Q: What does GGA-PBEsol give for Cs2PdS2 (Cmc21) (-3.6% (100) biaxial strain)?
A: The mean in-plane stress σ∥ (positive = tensile) is -2.763 GPa.

Task: estimate the HSE06 hybrid DFT result for antiperovskite Sr3SnO (+1.2% (001) biaxial strain) (remark: doubtful: the result may have an error that comes from the set-up or the analysis).
Answer: mean in-plane stress σ∥ (positive = tensile) 1.321 GPa

Task: estimate the r2SCAN meta-GGA result for Ba5SnS6 (C2/m) ((100) in-plane biaxial strain of +3%, no out-of-plane cell relaxation).
Answer: mean in-plane stress σ∥ (positive = tensile) 2.774 GPa

Task: estimate the rMS-RPBEl result for Ga2TeSe (Ima2) (+1.5% biaxial strain in the (001) plane).
Answer: mean in-plane stress σ∥ (positive = tensile) 0.922 GPa